Calculated properties

crystal & symmetry & case & method & result \\
\hline
RbTiSeS2 & P-1, No. 2 & - & r2SCAN+rVV10 & electron density of states mass 3.9 m_e; effective density of conduction states at 300 K 2e+20 per cm³; distance to the next conduction band 0.14 eV; hole mass 1.2 m_e; hole density of states mass 3.2 m_e; effective density of valence states at 300 K 1.4e+20 per cm³ \\
NiIn4 & Im-3m, No. 229 & - & r2SCAN & states at the Fermi level 0.54 per eV per atom \\
ScHfAl2 & Cmmm, No. 65 & - & r2SCAN & permittivity at 633 nm (ε1) -0.75; permittivity at 633 nm (ε2) 18 \\
Cu2HfO3 & P63cm, No. 185 & - & r2SCAN+U & density 7.25 g/cm³; energy above competing phases 84 meV/atom \\
Ni5Cu2Zn6 & I-43m & (211) surface, no spin & r2SCAN & surface energy 1.67 J/m² \\
Co2(SO4)3 (cobaltic sulfate) & R-3c, No. 167 & - & r2SCAN+U & field gradient Vzz (Co) -20.3 ×10²¹ V/m²; field gradient's asymmetry (Co) 0.00; quadrupole coupling size (Co) 206 MHz; highest NQR line (Co) 44.1 MHz; field gradient Vzz (S) 1.39 ×10²¹ V/m²; field gradient's asymmetry (S) 0.16 \\
Sr3Ta2O8 & C2/c, No. 15 & - & r2SCAN & electron density of states mass 4.4 m_e; effective density of conduction states at 300 K 2.3e+20 per cm³; distance to the next conduction band 0.05 eV; hole mass 8.5 m_e; hole density of states mass 12 m_e; effective density of valence states at 300 K 9.8e+20 per cm³ \\
Hf4NiAl & I422, No. 97 & - & HSE06 & formation energy -0.23 eV per atom \\